DFT results

- Sn3Ga2Sr (Pnma): DFT (r2SCAN) volume of the conventional unit cell 667.0 Å³, number of atoms in the cell 24